formula; space group; theory; atomic volume [Å3/atom]
MnPdRhSe4 (manganese palladium rhodium selenide); Cm, No. 8; r²SCAN; 19.9
MgZrAuPd; F-43m; r²SCAN; 18.0